DFT results

Calculations on Zr4CoRh3 (Pm) with r2SCAN yield a D(E$_F$) of 0.49 per eV per atom.
Calculations on Mg3Ru3Ga2B (P-62m) with r2SCAN yield a D(E$_F$) of 0.47 per eV per atom.
Calculations on MnRuPdAl (F$\bar{4}$3m, #216) with r2SCAN yield a D(E$_F$) of 0.54 per eV per atom.
Calculations on TiCr$_3$Ge$_2$C$_2$ (P3m1, #156) with r2SCAN yield a D(E$_F$) of 0.50 per eV per atom.
With r2SCAN, we obtain for FePd5Zn2 (Pbam) a D(E$_F$) of 0.37 per eV per atom.
With r2SCAN, we obtain for Pd$_2$PtSn$_8$ (P$\bar{1}$, #2) a D(E$_F$) of 0.47 per eV per atom.
Calculations on Ca$_3$Ag$_5$F$_{12}$ (P$\bar{6}$2m, #189) with r2SCAN yield a D(E$_F$) of 0.22 per eV per atom.
With r2SCAN, we obtain for La2Ni3ZnAs4 (P-4m2) a D(E$_F$) of 0.40 per eV per atom.
Calculations on Zr3IrPtAuZn3 (P-6) with r2SCAN yield a D(E$_F$) of 0.47 per eV per atom.
Calculations on CaPtGa (Pnma, #62) with r2SCAN yield a D(E$_F$) of 0.55 per eV per atom.
Calculations on Lu$_2$CoGe$_2$ (C2/m, #12) with r2SCAN yield a D(E$_F$) of 0.47 per eV per atom.
Calculations on Zr$_3$Rh$_5$ (Cmcm, #63) with r2SCAN yield a D(E$_F$) of 0.36 per eV per atom.
Calculations on Sr$_6$CaSn$_3$N$_2$ (Cmmm, #65) with r2SCAN yield a D(E$_F$) of 0.10 per eV per atom.
With r²SCAN+rVV10, we obtain for Y$_4$PTe$_3$ (Cmmm, #65) a D(E$_F$) of 0.40 per eV per atom.
Calculations on Y$_4$ZrCo$_5$ (P4/mmm, #123) with r2SCAN yield a D(E$_F$) of 0.43 per eV per atom.
Calculations on Ni$_3$RuSi$_4$ (Pm, #6) with r2SCAN yield a D(E$_F$) of 0.20 per eV per atom.